DFT results

formula; space group; case; method; relative change in the (001) interplanar spacing [%]
BaFNiP; No. 129; (001)-plane biaxial strain: -1.6%; r2SCAN; 1.631
Rh2SnU2; No. 127; (001)-plane biaxial strain: +4.5%; PBEsol; -5.620